Computed values

crystal  theory  off-diagonal share of the lattice thermal conductivity at 300 K in an HSE06 BTE calculation [%]  HSE06 average phonon linewidth-to-frequency ratio at 300 K [%]
CaFe2O4-type BaGd2O4  Boltzmann equation in the hybrid HSE06  10.31  2.9